Simulation summary

Na2MoCl6 (R-3) by r2SCAN+U+rVV10 => shortest Mo–Cl bond length 2.41 Å, shortest Na–Cl bond length 2.76 Å
LiMn3(PO4)3 (C2/c) by r2SCAN+U => shortest P–O bond length 1.52 Å, shortest Mn–O bond length 1.87 Å, shortest Li–O bond length 2.15 Å
BaPdN (P42/mmc) by r²SCAN => shortest Pd–N bond length 1.96 Å, shortest Ba–N bond length 2.84 Å
MnPd12Zn3 (P4/mmm) by r²SCAN => shortest Pd–Zn bond length 2.73 Å, shortest Mn–Pd bond length 2.74 Å, distance between nearest palladium atoms 2.74 Å